Simulation summary

DFT-LDA predicts that tetragonal Ni3Pt3Fe4Mn2 (P4mm) (remark: doubtful: it includes the strain energy of another functional's geometry) has an E_form of -0.01 eV atom⁻¹.